We ran DFT (r2SCAN) on Li5TiN3 [C2/m] and found that its net magnetization is 0.00 μB per atom. When Br<sub>2</sub>IRb [#12] is calculated with r2SCAN+rVV10, the net magnetization is 0.00 μB per atom. We ran r2SCAN+rVV10 on Bi<sub>2</sub>PbPo<sub>4</sub> [#166] and found that its net magnetization is 0.00 μB per atom. When CsIn<sub>5</sub>Te<sub>8</sub> [#119] is calculated with DFT (r2SCAN), the net magnetization is 0.00 μB per atom. When Sr2N3 [P1] is calculated with DFT (r2SCAN), the net magnetization is 0.00 μB per atom. We ran DFT (r2SCAN) on MoP<sub>2</sub> [#36] and found that its net magnetization is 0.00 μB per atom. When TaWN2 [P-6m2] is calculated with DFT (r2SCAN), the net magnetization is 0.00 μB per atom. We ran DFT (r2SCAN) on Rb2TeO3 [P21/c] and found that its net magnetization is 0.00 μB per atom.